Formula  Space group  Functional  Result
Y₂SbBr₂  P3̄m1, trigonal  r2SCAN+rVV10  nearest neighbours (Y–Br) 2.97 Å; nearest neighbours (Y–Sb) 2.99 Å
Ti2PdPtZn4  P-4m2  r2SCAN  nearest neighbours (Pd–Zn) 2.65 Å; nearest neighbours (Ti–Pt) 2.65 Å; nearest neighbours (Ti–Zn) 2.65 Å; nearest neighbours (Zn–Zn) 2.65 Å
La2AgAu  Pm  r2SCAN  nearest neighbours (Ag–Au) 3.08 Å; nearest neighbours (La–Ag) 3.21 Å; nearest neighbours (La–Au) 3.21 Å
Cu₆Zn₅In  Cmmm, orthorhombic  r2SCAN  nearest neighbours (Cu–Zn) 2.49 Å; nearest neighbours (Cu–In) 2.65 Å
Ti5Zn2Ga5  C2/m  r2SCAN  nearest neighbours (Zn–Ga) 2.42 Å; nearest neighbours (Ga–Ga) 2.60 Å; nearest neighbours (Ti–Ga) 2.68 Å; nearest neighbours (Ti–Zn) 2.75 Å
SrPtZnGa  R3m  r2SCAN  nearest neighbours (Pt–Ga) 2.53 Å; nearest neighbours (Pt–Zn) 2.65 Å; nearest neighbours (Sr–Pt) 3.12 Å
Ti₃CrB₄  Pm, monoclinic  r2SCAN  nearest neighbours (B–B) 1.79 Å; nearest neighbours (Cr–B) 2.24 Å; nearest neighbours (Ti–B) 2.28 Å
Sc6RhIn2  P-62m  r2SCAN  nearest neighbours (Sc–Rh) 2.66 Å; nearest neighbours (Sc–In) 3.07 Å